| Formula | Theory | Remark | Effective work function [eV] |
|---|---|---|---|
| interface between crystalline ScZr and a-HfO$_{2}$ | r2SCAN | a learned potential made the glass; this method failed its lab check | 3.486 |
| interface between Au$_{3}$Ga and a-ZrO$_{2}$ | r2SCAN | a learned potential made the glass; this method failed a lab check: effective work function on HfO₂ | 4.364 |
| interface between crystalline Hf and a-Al$_{2}$O$_{3}$, with 2 O/nm² at the interface | r2SCAN | a learned potential made the glass; this method failed its lab check | 3.499 |
| crystalline Ti3Zr on amorphous Al2O3 with 7 O/nm² between them | r2SCAN | a learned potential made the glass; this method failed its lab check | 3.239 |
| interface between crystalline HfMoN$_{2}$ and a-HfO$_{2}$, with 7 O/nm² at the interface | r2SCAN | a learned potential made the glass; this method failed its lab check | 5.119 |
| interface between Pd and a-ZrO$_{2}$ | r2SCAN | a learned potential made the glass; this method failed a lab check: effective work function on HfO₂ | 4.964 |
| interface between Ti$_{3}$Be and a-ZrO$_{2}$ | r2SCAN | a learned potential made the glass; this method failed a lab check: effective work function on HfO₂ | 3.767 |
| crystalline CrNb on amorphous HfO2 with 7 O/nm² between them | r2SCAN | a learned potential made the glass; this method failed its lab check | 4.452 |